Calculated properties

Au3TeBr [R3m]
functional: r2SCAN+D4
unit cell volume (hexagonal axes): 417.6 Å³
number of atoms in the cell: 15

NaCl-type potassium bromide
functional: HSE06
unit cell volume: 296.0 Å³
number of atoms in the cell: 8